Pb2ZnCoO6 in R3 by HSE06 → theoretical direct gap E_g^dir 0.33 eV
melt-quenched amorphous Si-P-Zn-O (cation ratio Si:P:Zn = 62:20:18) by r2SCAN with HSE06's shift (remark: a learned potential made the glass) → theoretical optical band gap E_g from the Tauc plot 5.63 eV, refractive index (633 nm) 1.527
AlGa3P4 in P-43m, #215 by r2SCAN → electron-phonon contribution to the band gap temperature coefficient at room temperature (fixed lattice) -0.32 meV/K, fixed-lattice el-ph contribution to ΔE_g(ZPR) -75 meV, electron-phonon renormalization of the band gap at room temperature (fixed lattice) -135 meV
silver permanganate (AgMnO4) in P2_1/c, #14, oxygen vacancy, 4e site (0.2, 0.65, 0.09), in equilibrium with the decomposition products of the host by r2SCAN with HSE06 band edges (remark: further charges may be stable) → defect formation energy ΔH_D,q (q = +2, E_F = E_V) 0.28 eV, defect formation energy ΔH_D,q (q = +1, E_F = E_V) 0.54 eV, defect formation energy ΔH_D,q (q = 0, E_F = E_V) 1.82 eV
C13H21NaO4 in P1, #1 by r2SCAN+rVV10 → elastic stiffness constant C45 0.0 GPa, elastic stiffness constant C46 0.0 GPa, elastic stiffness constant C56 -0.6 GPa
Au2AgY in Fm-3m, #225 by r2SCAN → G 15.3 GPa, elastic modulus (E) 43.8 GPa, Poisson's ratio (μ) 0.43, ρ 12.1 g/cm3, B 102 GPa, universal anisotropy factor A_U 4.9
Zn3O2Se in P2_1/c, #14 by r2SCAN+rVV10 → theoretical direct gap E_g^dir 1.75 eV
praseodymium oxytelluride (Pr2O2Te) in I4/mmm, #139, nitrogen replacing tellurium by r2SCAN with HSE06 band edges → number of unpaired electrons per defect of charge +1 0.00, number of unpaired electrons per defect of charge 0 1, number of unpaired electrons per defect of charge -1 0.00
strontium carbonate (SrCO3) in P2_1/m, #11 by r2SCAN → energy above the hull (EAH) 18 meV per atom, cohesive energy (E_coh) 6.03 eV atom⁻¹, ρ 3.68 g/cm3 [experimental value: SrCO3 (strontianite, Pnma): density 3.72 g/cm³ (298 K)]
BaPdGa in C2/m by r2SCAN → imaginary part of the dielectric constant due to interband transitions at 0.5 eV 42, imaginary part of the dielectric constant due to interband transitions at 0.75 eV 33, imaginary part of the dielectric constant due to interband transitions at 1 eV 27, imaginary part of the dielectric constant due to interband transitions at 1.25 eV 29, imaginary part of the dielectric constant due to interband transitions at 1.5 eV 25, imaginary part of the dielectric constant due to interband transitions at 2 eV 11
Pd3PtSe8 in R-3m by r2SCAN+rVV10 → imaginary part of the dielectric constant due to interband transitions at 0.5 eV 5.7, imaginary part of the dielectric constant due to interband transitions at 0.75 eV 6.5, imaginary part of the dielectric constant due to interband transitions at 1 eV 14, imaginary part of the dielectric constant due to interband transitions at 1.25 eV 24, imaginary part of the dielectric constant due to interband transitions at 1.5 eV 24, imaginary part of the dielectric constant due to interband transitions at 2 eV 23
Y2Pd3GaGe4 in P-4m2 by r2SCAN → Y 4d contribution to N(E_F) in states per eV per Y atom 0.32, Pd 4d contribution to N(E_F) in states per eV per Pd atom 0.15, Ga 4s contribution to N(E_F) in states per eV per Ga atom 0.009, Ga 4p contribution to N(E_F) in states per eV per Ga atom 0.099, Ge 4s contribution to N(E_F) in states per eV per Ge atom 0.034, Ge 4p contribution to N(E_F) in states per eV per Ge atom 0.21